Calculated properties

According to DFT-r2SCAN, Zn (C2/m) has a reflectance (λ = 450 nm) of 84 %, a reflectance (λ = 550 nm) of 77 %, a reflectance (λ = 633 nm) of 74 % and a reflectance (λ = 650 nm) of 73 %.
According to DFT-r2SCAN, Al3Pd4Sc2 (No. 64) has a reflectance (λ = 450 nm) of 43 %, a reflectance (λ = 550 nm) of 51 %, a reflectance (λ = 633 nm) of 56 % and a reflectance (λ = 650 nm) of 57 %.
At the r2SCAN+rVV10 level, black arsenic shows a reflectance (λ = 450 nm) of 45 %, a reflectance (λ = 550 nm) of 42 %, a reflectance (λ = 633 nm) of 40 % and a reflectance (λ = 650 nm) of 40 %.
According to DFT-r2SCAN, UOTe (uranium oxytelluride) (No. 129) has a reflectance (λ = 450 nm) of 34 %, a reflectance (λ = 550 nm) of 36 %, a reflectance (λ = 633 nm) of 37 % and a reflectance (λ = 650 nm) of 37 %.
At the r2SCAN+rVV10 level, NiCa2Si (No. 160) shows a reflectance (λ = 450 nm) of 51 %, a reflectance (λ = 550 nm) of 49 %, a reflectance (λ = 633 nm) of 54 % and a reflectance (λ = 650 nm) of 54 %.
According to DFT-r2SCAN, HfAuGa (P-6m2) has a reflectance (λ = 450 nm) of 54 %, a reflectance (λ = 550 nm) of 53 %, a reflectance (λ = 633 nm) of 52 % and a reflectance (λ = 650 nm) of 52 %.
According to DFT-r2SCAN, Ga2RuZr (No. 11) has a reflectance (λ = 450 nm) of 49 %, a reflectance (λ = 550 nm) of 51 %, a reflectance (λ = 633 nm) of 51 % and a reflectance (λ = 650 nm) of 51 %.
At the DFT-r2SCAN level, AlZn4Au3Ba2 (No. 115) shows a reflectance (λ = 450 nm) of 62 %, a reflectance (λ = 550 nm) of 64 %, a reflectance (λ = 633 nm) of 68 % and a reflectance (λ = 650 nm) of 67 %.
At the r2SCAN+rVV10 level, In3Te2Se2 (C2/m) shows a reflectance (λ = 450 nm) of 42 %, a reflectance (λ = 550 nm) of 32 %, a reflectance (λ = 633 nm) of 33 % and a reflectance (λ = 650 nm) of 33 %.
At the DFT-r2SCAN level, FeSi3 (No. 11) shows a reflectance (λ = 450 nm) of 49 %, a reflectance (λ = 550 nm) of 47 %, a reflectance (λ = 633 nm) of 49 % and a reflectance (λ = 650 nm) of 50 %.
According to DFT-r2SCAN, InCu2Sc2 (No. 127) has a reflectance (λ = 450 nm) of 54 %, a reflectance (λ = 550 nm) of 50 %, a reflectance (λ = 633 nm) of 51 % and a reflectance (λ = 650 nm) of 54 %.
At the DFT-r2SCAN level, ErTi2Ga4 (I4/mmm) shows a reflectance (λ = 450 nm) of 48 %, a reflectance (λ = 550 nm) of 49 %, a reflectance (λ = 633 nm) of 52 % and a reflectance (λ = 650 nm) of 52 %.
At the DFT-r2SCAN level, Zn4PtSr2Ge3 (No. 115) shows a reflectance (λ = 450 nm) of 57 %, a reflectance (λ = 550 nm) of 49 %, a reflectance (λ = 633 nm) of 50 % and a reflectance (λ = 650 nm) of 48 %.
According to DFT-r2SCAN, Ir6Ru2Ni (No. 12) has a reflectance (λ = 450 nm) of 74 %, a reflectance (λ = 550 nm) of 75 %, a reflectance (λ = 633 nm) of 77 % and a reflectance (λ = 650 nm) of 77 %.
According to DFT-r2SCAN, AgAu3Sn (Cmcm) has a reflectance (λ = 450 nm) of 66 %, a reflectance (λ = 550 nm) of 70 %, a reflectance (λ = 633 nm) of 72 % and a reflectance (λ = 650 nm) of 73 %.
At the DFT-r2SCAN level, CuY2 (No. 62) shows a reflectance (λ = 450 nm) of 43 %, a reflectance (λ = 550 nm) of 52 %, a reflectance (λ = 633 nm) of 55 % and a reflectance (λ = 650 nm) of 55 %.